{"compound": "La3GaO6", "space_group": "Cmc21", "system": "La on Ga's site", "method": "r2SCAN with HSE06 band edges", "trap level Et − Ev (+/0) [eV]": 1.11, "trap depth Ec − Et (+/0) [eV]": 4.37, "trap level Et − Ev (0/2-) [eV]": 4.51, "trap depth Ec − Et (0/2-) [eV]": 0.97, "trap level Et − Ev (2-/4-) [eV]": 4.61}
{"compound": "Mg2HgS3", "space_group": "Fdd2", "system": "N on S's site, site 16b at 0 0.25 0.37", "method": "r2SCAN with HSE06 band edges", "remark": "further charges may be stable", "trap level Et − Ev (3+/2+) [eV]": 0.24, "trap depth Ec − Et (3+/2+) [eV]": 2.50, "trap level Et − Ev (2+/+) [eV]": 0.69, "trap depth Ec − Et (2+/+) [eV]": 2.06, "trap level Et − Ev (+/-) [eV]": 0.79, "trap depth Ec − Et (+/-) [eV]": 1.96}
{"compound": "rutile titania", "space_group": "No. 136", "system": "Cl_O", "method": "HSE", "remark": "further charges may be stable", "trap level Et − Ev (+/0) [eV]": 3.15, "trap depth Ec − Et (+/0) [eV]": 0.25}
{"compound": "Ag₂Al₂Se₃S", "space_group": "No. 5", "system": "v_Ag", "method": "DD-RSH-CAM", "trap level Et − Ev (0/-) [eV]": 0.25, "trap depth Ec − Et (0/-) [eV]": 2.87}